- Mn$_{2}$CoFe$_{3}$ [P4/mmm]: GGA-PBEsol (remark: doubtful) conventional cell volume 62.05 Å³, number of atoms in the cell 6
- MoW$_{5}$Ta$_{4}$ [P4/mmm]: GGA-PBEsol conventional cell volume (10 atoms) 163.0 Å³
- SnPb$_{3}$STe$_{3}$ [R3m]: PET-MAD-S 1.6 (machine-learned potential) conventional cell volume (hexagonal axes, Z = 3) 775.4 Å³
- Cu$_{4}$Si$_{3}$O$_{10}$ [I4$_{1}$/amd]: r²SCAN+U conventional cell volume 805.8 Å³, number of atoms in the cell 68, volume per atom 11.85 Å³
- Ag$_{2}$Ca$_{3}$ [Immm]: HISS conventional cell volume 308.4 Å³, number of formula units Z 2
- CaNa$_{2}$P$_{2}$O$_{7}$ [P$\bar{1}$]: r²SCAN conventional cell volume 315.1 Å³, number of formula units Z 2
- NbSe2 [R-3m]: LDA conventional cell volume (hexagonal axes, Z = 3) 189.5 Å³
- Al$_{6}$As$_{3}$SbP$_{2}$ [Cm]: GGA-PBEsol conventional cell volume (24 atoms) 551.5 Å³
- CuAuCo$_{2}$ [P4/mmm]: GGA-PBEsol conventional cell volume 49.71 Å³, number of formula units Z 1, volume per atom 12.43 Å³
- Al$_{2}$Ti [C2/m]: r²SCAN conventional cell volume (Z = 8) 378.2 Å³
- GeTiO$_{3}$ [R$\bar{3}$]: rev-vdW-DF2 conventional cell volume (hexagonal axes, 30 atoms) 427.4 Å³
- Ti$_{2}$AgLaO$_{6}$ [Cmmm]: r²SCANh conventional cell volume (40 atoms) 463.2 Å³
- InLi$_{2}$LaO$_{4}$ [P$\bar{3}$m1]: HSE conventional cell volume 125.0 Å³, number of atoms in the cell 8, volume per atom 15.62 Å³
- CaGeI$_{4}$ [P2$_{1}$/m]: optB88-vdW conventional cell volume 459.1 Å³, number of atoms in the cell 12, volume per atom 38.26 Å³
- Zn$_{3}$BeSeTe$_{3}$ [R3m]: PET-MAD-S 1.6+D3(BJ) (machine-learned potential) conventional cell volume (hexagonal axes, 24 atoms) 606.3 Å³
- Mo$_{2}$W$_{2}$Si$_{7}$Ge [I4mm]: r²SCAN conventional cell volume 326.2 Å³, number of formula units Z 2